MgNiGa [Imma, #74] / DFT-r2SCAN / wavelength of the dip in R(λ) 480 nm / reflectivity at the bottom of the spectral dip 48 %
Al2WO6 [Pbcn, #60] / DFT-r2SCAN / volume per atom 9 Å3/atom
gadolinium pyrosilicate [P2_1/c, #14] / DFT-r2SCAN / Curie–Weiss temperature -2.8 K
a-Sc0.6La0.4O1.5 gate dielectric on monolayer MoS2 / DFT-r2SCAN (remark: a learned potential made the glass; this method failed its lab check) / insulator mass density ρ 4.844 g/cm³ / electronic contribution to the insulator's dielectric constant 4.187
Cu6ZnO8 [Fm-3m, #225] / DFT-HSE06 / computed energy gap for one spin direction 1.98 eV
Sr2P7I [P2_13, #198] / DFT-HSE06 / clamped-ion dielectric permittivity ε(∞) 6.31 / refractive index (RI) 2.51 / birefringence Δn 0.000 / sub-bandgap reflectance 0.185 / optical polarizability 37.6 Å³ per formula unit
cubic Laves phase SrPd2 [Fd-3m, #227] / DFT-r2SCAN / average net Bader charge per Sr atom 1.33 e / average net Bader charge per Pd atom -0.66 e
Fr2KH3 [Immm] / r²SCAN+rVV10 shifted to the HSE06 gap / direct absorption onset at α = 1 μm⁻¹ 3.16 eV / computed excess of the optical onset over the energy gap 0.07 eV / direct absorption onset at α = 10 μm⁻¹ 3.67 eV / coefficient of direct absorption for 589 nm light 0.00 per μm / maximum theoretical PV efficiency for a 0.5-micrometer-thick absorber (direct absorption only) 3.0 %
BaPt2BiAs [P2_1/m, #11] / DFT-r2SCAN / Re ε_r at 633 nm wavelength -1.4 / imaginary permittivity ε″ at 633 nm 12
Rb4Ca3Cl10 [I4/mmm] / DFT-HSE06 / computed E_gap 6.3 eV
PdPt4Zn [P-1, #2] / DFT-r2SCAN / ħω_p 3.65 eV / RMS Fermi velocity 2.72 ×10⁵ m/s / resistivity–mean free path product (ρλ) 11.5 ×10⁻¹⁶ Ω m² / smallest intraband plasma frequency 3.23 eV / max. plasma freq. 3.98 eV / product of bulk resistivity and mean free path (ρ_0λ) along the optimal axis 10.1 ×10⁻¹⁶ Ω m²
Hf16Ni31InAl16 [I-4m2, #119] / a learned potential, on a structure that the potential relaxed and DFT didn't / volume of the MLFF-optimized structure without DFT optimization 14.05 Å3/atom / formation energy from a machine-learning potential on its own relaxed structure without DFT relaxation -0.605 eV per atom / machine-learned force field energy above the hull of competing phases (MLFF-optimised geometry, not optimised by DFT) 39 meV atom⁻¹
Mg2Co3Ge [R-3m, #166] / r²SCAN with spin–orbit coupling / anisotropy constant K 1.27 MJ/m³ / MAE 0.22 meV per magnetic atom
NdAuAl [Pnma] / DFT-r2SCAN (remark: metallic, and in good metals electrons carry most of the heat) / ratio of bulk modulus to shear modulus 2.30 / longitudinal wave velocity 3.91 km s⁻¹ / transverse wave speed c_T 2.05 km s⁻¹ / Debye sound velocity v_D 2.29 km s⁻¹ / Debye temp. 243 K / lower limit of lattice thermal conductivity 0.56 W/mK
As2SeS2 [R-3m, #166], electrons / r²SCAN with spin–orbit coupling (remark: The undoped crystal's own electrons and holes change the coefficient by 10 μV/K or more up to 10¹⁹ per cm³ at 900 K, and the second set's often at heavier doping and lower temperature too. Those values hang on the gap, and on giving electrons and holes the same relaxation time. r2SCAN usually makes a gap too narrow. HSE06 gives these bands a gap of 1.16 eV) / thermoelectric power (TEP) at 600 K with doping of 1e+18 per cubic centimetre -576 μV K⁻¹ / thermoelectric power (TEP) at 600 K with doping of 1e+19 per cubic centimetre -382 μV K⁻¹ / thermoelectric power (TEP) at 600 K with doping of 1e+20 per cubic centimetre -203 μV K⁻¹ / thermoelectric power (TEP) at 600 K with doping of 1e+21 per cubic centimetre -121 μV K⁻¹
YSc4Mn5 [P4/mmm, #123] / PET-OMat-S (machine-learned potential) / volume per atom 19 Å3/atom